{"compound": "Rb2TaSBr5", "space_group": "I4mm, No. 107", "method": "PBEsol", "unit cell volume [Å³]": 564.8, "number of formula units Z": 2, "volume per atom [Å³]": 31.38}
{"compound": "KOsF6", "space_group": "R-3", "method": "r2SCAN", "unit cell volume (hexagonal axes, 24 atoms) [Å³]": 346.9}
{"compound": "Li6LuN3", "space_group": "R-3m, No. 166", "method": "HSE06", "unit cell volume (hexagonal axes) [Å³]": 329.7, "number of formula units Z": 3, "volume per atom [Å³]": 10.99}
{"compound": "C8H14O10", "space_group": "P21/c, No. 14", "method": "r²SCAN+rVV10", "unit cell volume (64 atoms) [Å³]": 531.2, "volume per atom [Å³]": 8.300}
{"compound": "Mg3Ni3As4", "space_group": "P-43m", "method": "MACE-MPA-0 (machine-learned potential)", "unit cell volume [Å³]": 188.2, "number of formula units Z": 1}
{"compound": "MoGeSi", "space_group": "Fdd2, No. 43", "method": "PBEsol", "unit cell volume (24 atoms) [Å³]": 337.1}
{"compound": "Ga3NBi2", "space_group": "P4/mmm, No. 123", "method": "r2SCAN", "unit cell volume [Å³]": 124.5, "number of atoms in the cell": 6, "volume per atom [Å³]": 20.75}
{"compound": "TbCo2Si2", "space_group": "I4/mmm, No. 139", "method": "r2SCAN", "unit cell volume (Z = 2) [Å³]": 144.6}
{"compound": "Tc3MnC", "space_group": "Pm-3m, No. 221", "method": "r2SCAN", "unit cell volume (Z = 1) [Å³]": 66.05}
{"compound": "GdCr10Ga3C", "space_group": "Fmm2, No. 42", "method": "PBE+U", "unit cell volume (120 atoms) [Å³]": 1646}
{"compound": "Fr2Se2", "space_group": "Immm", "method": "r²SCAN+rVV10", "unit cell volume [Å³]": 394.7, "number of formula units Z": 2}
{"compound": "CuAuClI", "space_group": "Pmm2, No. 25", "method": "PBE+D3(BJ)", "unit cell volume (Z = 1) [Å³]": 94.37}